Calculated properties

cubic CsMnC3N3 (Fm-3m) | GGA-PBEsol | unit cell volume: 988.9 Å³ | number of atoms in the cell: 64 | volume per atom: 15.45 Å³
YNi2Ga4 (I4/mmm) | GGA-PBEsol | volume of the conventional unit cell: 208.8 Å³ | number of atoms in the cell: 14 | volume per atom: 14.91 Å³